First-principles data

We ran r²SCAN+rVV10 on antimony triiodide (10-11)/iridium trifluoride (10-14) and found that its interfacial work of separation is 1.38 J/m2, its d_min (film–substrate) is 2.44 Å and its dipole potential step across the interface is -2.04 eV.

When Pb3Ge5 [Amm2] ((010) biaxial strain, ε = +1.5%) is calculated with HSEsol+SOC, the N(E) within ~0.2 eV of E_F is 0.094 states/eV per atom, the E_strain is 3.902 meV per atom and the mean in-plane stress (negative in compression) is 1.456 GPa.